First-principles data

antiferrodistortive ETO by r2SCAN => Ti–O nearest-neighbor distance 1.96 Å, Eu–O nearest-neighbor distance 2.54 Å
Lu2Ge2O7 (lutetium pyrogermanate) [P-1], Mg(Lu) defect, atomic position 2i: 0.23, 0.45, 0.24 by r2SCAN with HSE06 band edges (remark: further charges may be stable) => (-1/0) CTL above the VBM 1.38 eV, (-1/0) CTL below the CBM 3.92 eV
Rb3ScPa2Te6 [C2/m] by r2SCAN+rVV10 => Sc–Te nearest-neighbor distance 3.00 Å, Pa–Te nearest-neighbor distance 3.12 Å, Rb–Te nearest-neighbor distance 3.57 Å
GaBSi4P2 [I-4] by PBEsol => mean atomic volume 17 Å³ per atom
AgCaBa4 [P4/mmm], (1 1 0) surface, d_slab = 5.8 Å by r2SCAN => surface energy 0.3 J/m²
Mg4MnTe5 [I-4], at 300 K by r2SCAN+rVV10 => lattice thermal conductivity along the a axis 11 W/(m·K), b-axis lattice thermal conductivity 11 W/(m·K), κph ∥ c 11 W/(m·K)
CsRbN6 [I422] by r2SCAN => E above hull 7 meV per atom, energy of cohesion 3.95 eV/atom, crystal density 3.08 g/cm³
Pt2Hf2S3Se5 [Cm], two-dimensional structure, 1L by rVV10 => cleaving energy 0.4 J/m²
MgS (magnesium sulphide) [Pmmn] by HSE06 => calculated smallest direct gap 4.44 eV, calculated energy gap including spin-orbit interaction 4.43 eV
tetragonal GeO2(101) on top of orthorhombic RuAs2(010) by r2SCAN+rVV10 => W_sep 1.04 J/m², shortest interatomic distance across the interface 1.84 Å, interface dipole barrier 0.04 eV
MoWTa [I4mm] by r2SCAN => color coordinate L* 78, CIELAB a* (+ red, − green) 2, CIELAB b* 0.00, C* 2
HfTi2NiPd3As4 [Pm] by r2SCAN => N(EF) including spin-orbit coupling 0.15 per eV per atom
In2Nb3ZrC2 [P3m1] by r2SCAN => crystal density 7.91 g/cm³, E_hull (compound itself excluded from the hull) 13 meV per atom, energy of cohesion 6.22 eV/atom, DOS at the Fermi level 0.33 per eV per atom
BaSi (barium monosilicide) [Cmcm] by r2SCAN => TCR at room temperature 0.36 % per K, 77 K resistivity 11 μΩ·cm, current-weighted electron mean free path at room temperature 11 nm, Drude relaxation time at room temperature 24 fs, electron thermal conductivity ke at room temperature (WF law) 11 W/(m·K), unscreened plasma frequency 1.7 eV
LuNiSn [Pnma] by r2SCAN => mean Lu Bader volume 15.3 Å3, mean Ni Bader volume 17.9 Å3, mean Sn Bader volume 24.4 Å3
PtLi6KO6 [R-3m] by r2SCAN => on-site magnetic moment m_Pt 0.35 Bohr magnetons, on-site magnetic moment m_O 0.08 Bohr magnetons